DFT results

Nd₈O₉Se₃ (space group No. 12), (001) surface by r²SCAN (remark: on (001), C next to Nd, H to O) → r2SCAN activation energy for CH₄ dissociation from the gas phase 1.41 eV, r2SCAN E_act for CH₄_ads dissociation 1.56 eV, energy of the CH₄ dissociation transition state with the r2SCAN functional 1.41 eV, r2SCAN energy of CH₄ fragments coadsorbed on neighboring sites 1.32 eV
CaY₂O₄ (space group No. 63), (130) surface by r²SCAN (remark: on (130), C next to Y, H to O and Y) → r2SCAN activation energy for CH₄ dissociation from the gas phase 0.68 eV, r2SCAN E_act for CH₄_ads dissociation 0.87 eV, energy of the CH₄ dissociation transition state with the r2SCAN functional 0.68 eV